DFT results

Crystal & Space group & Method & Result \\
\hline
In$_{2}$Ba$_{3}$O$_{3}$Se$_{3}$ & Imm2 & MACE-MPA-0 (machine-learned potential) & unit cell volume 577.4 Å³; number of atoms in the cell 22 \\
GaInSe$_{2}$ & Pmn2$_{1}$ & PET-OMAD-S (machine-learned potential) & cell volume 191.8 Å³; number of formula units Z 2 \\
YPtSi & P-6m2 & r2SCAN & conventional cell volume (Z = 1) 59.88 Å³; volume per atom 19.96 Å³ \\
phi-AgIn2 & I4/mcm & LDA & volume of the conventional unit cell (12 atoms) 251.8 Å³ \\
PdSr$_{2}$H$_{3}$ & Immm & r2SCAN & unit cell volume 202.6 Å³; number of atoms in the cell 12 \\
GaZn$_{2}$Rh$_{5}$Li$_{2}$ & R-3m & r2SCAN & conventional cell volume (hexagonal axes, 30 atoms) 387.6 Å³ \\
Ga$_{9}$Ru$_{5}$Y$_{2}$ & I4/mmm & r2SCAN & unit cell volume 504.0 Å³; number of formula units Z 2; volume per atom 15.75 Å³ \\
NiLaO$_{3}$ & Imma & HSE06 & conventional cell volume (Z = 4) 220.1 Å³; volume per atom 11.01 Å³ \\
MnCdSe$_{2}$ & Cm & PET-OMat-S (machine-learned potential) & unit-cell volume (Z = 2) 222.0 Å³ \\
Ni$_{2}$RuSi$_{3}$ & P-4m2 & LDA & volume of the unit cell (6 atoms) 77.85 Å³ \\
BaS & P6$_{3}$/mmc & MACE-MPA-0 (machine-learned potential) & unit-cell volume (4 atoms) 134.4 Å³; volume per atom 33.59 Å³ \\
Pb$_{4}$S$_{7}$O & P1 & PBEsol & unit-cell volume (12 atoms) 289.8 Å³ \\